Computed values

Cu4HfS4 (I-42m)
functional: PBE
unit-cell volume: 335.8 Å³
number of formula units Z: 2

Ba₆Pt₃Ag (P2₁/m, no. 11)
functional: r2SCAN
unit-cell volume (20 atoms): 767.0 Å³

PrFeCo₄ (P6̄m2, no. 187)
functional: r2SCAN
unit-cell volume (Z = 1): 88.14 Å³

TiRh (P2/m, no. 10)
functional: PET-OMat-S (machine-learned potential)
unit-cell volume (6 atoms): 89.83 Å³
volume per atom: 14.97 Å³

Al₃GaS₆ (Cm, no. 8)
functional: PBEsol
unit-cell volume: 475.0 Å³
number of formula units Z: 2

TlMgAlI2Br4 (C2)
functional: LDA
unit-cell volume: 550.7 Å³
number of formula units Z: 2

tetragonal bismuthyl bromide (P4/nmm, no. 129)
functional: RPBE+D3
unit-cell volume (6 atoms): 131.5 Å³
volume per atom: 21.91 Å³

LiFeAl₂ (P4/mmm, no. 123)
functional: r2SCAN
unit-cell volume (Z = 1): 53.80 Å³

BaCaBiBr (R-3m)
functional: rev-vdW-DF2
unit-cell volume (hexagonal axes, 24 atoms): 974.6 Å³

PbGe₇SeTe₇ (Cm, no. 8)
functional: PBEsol
unit-cell volume: 852.8 Å³
number of atoms in the cell: 32
volume per atom: 26.65 Å³

Na2TiMoO6 (R3)
functional: r²SCAN+U
unit-cell volume (hexagonal axes): 338.1 Å³
number of formula units Z: 3
volume per atom: 11.27 Å³

In₃BAs₂Sb₂ (Cm, no. 8)
functional: r2SCAN
unit-cell volume (16 atoms): 434.2 Å³

B2 MnPd (Pm-3m)
functional: PBEsol
remark: not the ground state
unit-cell volume (Z = 1): 28.91 Å³

MgZrF6 (P4/mmm)
functional: SevenNet-0 (machine-learned potential)
unit-cell volume: 137.1 Å³
number of formula units Z: 1

KSbO3-type Bi₃Os₃O₁₁
functional: r2SCAN
unit-cell volume (68 atoms): 818.0 Å³

Y₆Al₂O (Fm3̄m, no. 225)
functional: PBEsol
unit-cell volume: 844.8 Å³
number of formula units Z: 4
volume per atom: 23.47 Å³

RbKSbF₅ (Cmcm, no. 63)
functional: r²SCAN+rVV10
unit-cell volume: 543.7 Å³
number of atoms in the cell: 32

Mg₃AgGa₂Al₃ (P6̄2m, no. 189)
functional: HSE06
unit-cell volume: 167.1 Å³
number of atoms in the cell: 9

LiTiCo6C2 (P4/mmm)
functional: r2SCAN
remark: doubtful
unit-cell volume: 106.2 Å³
number of formula units Z: 1

PtAu₃Pd₃Al (C2/c, no. 15)
functional: r2SCAN
unit-cell volume (32 atoms): 501.7 Å³
volume per atom: 15.68 Å³

CsRbBa3IrTa3O13 (Cmcm)
functional: r²SCAN+rVV10
unit-cell volume (88 atoms): 1285 Å³

InGa₂NAs₂ (Cm, no. 8)
functional: PET-OMAD-S (machine-learned potential)
unit-cell volume (12 atoms): 236.5 Å³

ZnInF₃ (Pm3̄m, no. 221)
functional: r²SCAN+rVV10
unit-cell volume (5 atoms): 68.70 Å³

Sn2NbTe6 (C2/m)
functional: rev-vdW-DF2
unit-cell volume: 572.8 Å³
number of atoms in the cell: 18

Y₄O (Pm3̄m, no. 221)
functional: MACE-MPA-0 (machine-learned potential)
unit-cell volume: 124.2 Å³
number of formula units Z: 1
volume per atom: 24.83 Å³

Zn₂AuGaTe₄ (P4̄2c, no. 112)
functional: r²SCAN+rVV10
unit-cell volume: 461.8 Å³
number of atoms in the cell: 16

CaMnTe₂O₈ (C2/m, no. 12)
functional: r²SCAN0
unit-cell volume (24 atoms): 330.8 Å³

PbZnO2 (P4mm)
functional: rVV10
unit-cell volume: 66.37 Å³
number of formula units Z: 1
volume per atom: 16.59 Å³

InTi5N4 (P-3m1)
functional: r2SCAN
unit-cell volume: 113.9 Å³
number of atoms in the cell: 10

Zn₇AlSn₈As₁₆ (I4̄, no. 82)
functional: HSEsol
unit-cell volume (Z = 2): 1599 Å³
volume per atom: 24.98 Å³

CO2 (Pa-3)
functional: HSE06+D3
unit-cell volume (Z = 4): 181.6 Å³

Li₂HfBr₆ (C2/m, no. 12)
functional: r²SCAN+rVV10
unit-cell volume: 480.1 Å³
number of atoms in the cell: 18